Mg2WTe2Cl4 (R3m) was studied in r²SCAN+rVV10, where its cell volume (hexagonal axes, 27 atoms) equals 633.1 Å³.
Nb3B4 (Immm) was studied in PET-OMat-S (machine-learned potential), where its cell volume equals 148.6 Å³ and its number of formula units Z equals 2.
trigonal TaWMoP3 (P3m1) was studied in DFT-PBEsol, where its volume of the conventional unit cell (Z = 1) equals 87.54 Å³.
CaCu5-type GdCu5 was studied in DFT (r2SCAN), where its conventional cell volume equals 88.09 Å³ and its number of formula units Z equals 1.
Within hybrid DFT (HSE06), tetragonal SrMnAgP (P4/nmm) (remark: doubtful) is found to have a volume of the conventional unit cell (Z = 2) of 186.2 Å³.
cubic Ti8CN (Fm-3m) was studied in hybrid DFT (HSE06), where its unit cell volume equals 581.7 Å³ and its number of atoms in the cell equals 40.
Within DFT (r2SCAN), rhombohedral Ga4BAs3Sb2 (R3m) is found to have a volume of the unit cell (hexagonal axes, Z = 3) of 700.4 Å³ and a volume per atom of 23.35 Å³.
Within DFT-PBEsol, monoclinic Nb8Ni3Pt (C2/m) is found to have a cell volume of 371.1 Å³ and a number of atoms in the cell of 24.
Within DFT (r2SCAN), rhombohedral Ba2TiReO6 (R-3m) is found to have a unit-cell volume (hexagonal axes) of 824.4 Å³ and a number of formula units Z of 6.
orthorhombic Ca4Au3Sn (Pmm2) was studied in DFT (r2SCAN), where its unit cell volume equals 210.0 Å³, its number of formula units Z equals 1 and its volume per atom equals 26.25 Å³.
tetragonal CdGaAlTe4 (I-4) was studied in r²SCAN+rVV10, where its unit-cell volume equals 448.8 Å³, its number of atoms in the cell equals 14 and its volume per atom equals 32.06 Å³.
tarapacaite (potassium chromate) was studied in optB86b-vdW, where its unit cell volume equals 460.0 Å³ and its number of atoms in the cell equals 28.